| crystal | space group | theory | remark | result |
|---|---|---|---|---|
| AlCdAgTe<sub>3</sub> | C222, orthorhombic | r2SCAN | - | magnetic moment 0.00 μB/formula unit |
| MoLa<sub>3</sub>S<sub>6</sub> | Pnnm, orthorhombic | HSE06+D3 | - | total spin moment per formula unit 0.00 μB |
| TiCuO<sub>3</sub> | Cm, monoclinic | r²SCAN+U | - | total spin moment per formula unit 0.00 μB |
| Ni<sub>2</sub>CoFe | Pmma, orthorhombic | PBEsol | another spin order may be lower | net moment m per formula unit 5.52 μB |